{"compound": "YScMg₄", "space_group": "No. 71", "method": "r2SCAN", "magnetic moment [μB per formula unit]": 0.00}
{"compound": "BaMoPO₆", "space_group": "No. 149", "method": "HSE06", "remark": "not the ground state", "magnetic moment [μB per formula unit]": 1.00}
{"compound": "UTaC2", "space_group": "Pnma", "method": "r2SCAN", "magnetic moment [μB per formula unit]": 0.00}
{"compound": "NaCr₄Tc(CO)₂₀(C₂HNF₂)₃(CN)F₂", "space_group": "No. 1", "method": "r2SCAN+rVV10", "remark": "the magnetic order is undecided", "magnetic moment [μB per formula unit]": 5.00}
{"compound": "beta-FeSe", "space_group": "P4/nmm", "method": "LAK", "remark": "in its own antiferromagnetic order", "magnetic moment [μB per formula unit]": 0.00}
{"compound": "Sc3Sb2Te", "space_group": "I4/mmm", "method": "r2SCAN", "magnetic moment [μB per formula unit]": 0.00}
{"compound": "Cu₅Ga₃S₇", "space_group": "No. 1", "method": "r2SCAN", "magnetic moment [μB per formula unit]": 0.00}
{"compound": "RuRhCo", "space_group": "I4mm", "method": "HISS", "remark": "doubtful: the cells may be in different spin or electronic states, so their differences needn't come from the stated change; another spin order may be lower", "magnetic moment [μB per formula unit]": 3.49}
{"compound": "KGaGeTe₄", "space_group": "No. 82", "method": "r2SCAN", "magnetic moment [μB per formula unit]": 0.00}
{"compound": "BaPb₃", "space_group": "No. 194", "method": "r2SCAN", "magnetic moment [μB per formula unit]": 0.00}
{"compound": "γ-Li₃N", "method": "r2SCAN", "magnetic moment [μB per formula unit]": 0.00}
{"compound": "LiYSb₂", "space_group": "No. 129", "method": "r2SCAN+rVV10", "magnetic moment [μB per formula unit]": 0.00}
{"compound": "BaB₂Se₄", "space_group": "No. 97", "method": "PBE", "magnetic moment [μB per formula unit]": 0.00}
{"compound": "LiAl(CN2)2", "space_group": "I-42d", "method": "B3LYP", "magnetic moment [μB per formula unit]": 0.00}
{"compound": "CoZnCr4O8", "space_group": "F-43m", "method": "r2SCAN", "remark": "other calculations of this phase find no net moment", "magnetic moment [μB per formula unit]": 15.00}
{"compound": "W₄AlC₃", "space_group": "No. 194", "method": "r2SCAN", "magnetic moment [μB per formula unit]": 0.00}
{"compound": "ErSbTe₃", "space_group": "No. 160", "method": "r2SCAN+rVV10", "remark": "4f moments left out", "magnetic moment [μB per formula unit]": 0.00}
{"compound": "Co₃O₂(BO₃)", "space_group": "No. 10", "method": "r2SCAN+U", "magnetic moment [μB per formula unit]": 8.00}
{"compound": "Cu2MoBr6", "space_group": "R-3", "method": "r2SCAN+rVV10", "magnetic moment [μB per formula unit]": 2.00}
{"compound": "KCrO₂F₃", "space_group": "No. 25", "method": "r2SCAN+rVV10", "magnetic moment [μB per formula unit]": 0.00}
{"compound": "HfNbMnCo", "space_group": "No. 216", "method": "PBEsol", "magnetic moment [μB per formula unit]": 1.03}
{"compound": "Zn₄N₂IBr", "space_group": "No. 26", "method": "PBE", "magnetic moment [μB per formula unit]": 0.00}
{"compound": "KMgSb", "space_group": "No. 129", "method": "r2SCAN", "magnetic moment [μB per formula unit]": 0.00}
{"compound": "Cu₂Fe₅(PO₄)₆", "space_group": "No. 2", "method": "r2SCAN+U", "magnetic moment [μB per formula unit]": 0.00}
{"compound": "Y₁₆Mo₁₅O₄₈Se", "space_group": "No. 2", "method": "r2SCAN+U", "magnetic moment [μB per formula unit]": 2.00}
{"compound": "HfSnS₃", "space_group": "No. 62", "method": "r2SCAN+rVV10", "magnetic moment [μB per formula unit]": 0.00}
{"compound": "cubic perovskite RbNiF₃", "method": "PBEsol", "magnetic moment [μB per formula unit]": 0.00}
{"compound": "Ru₄CoPtNi₂", "space_group": "No. 123", "method": "PBE", "remark": "another spin order may be lower", "magnetic moment [μB per formula unit]": 2.71}
{"compound": "TaMoCo₃Cu", "space_group": "No. 160", "method": "r2SCAN", "remark": "another spin order may be lower", "magnetic moment [μB per formula unit]": 6.67}
{"compound": "Ni₅Co₂Cu₄", "space_group": "No. 8", "method": "r2SCAN", "remark": "another spin order may be lower", "magnetic moment [μB per formula unit]": 6.76}
{"compound": "Sr5W3O14", "space_group": "P21/c", "method": "r2SCAN+U", "magnetic moment [μB per formula unit]": 0.00}
{"compound": "SrSiP2", "space_group": "I-42d", "method": "PBE", "magnetic moment [μB per formula unit]": 0.00}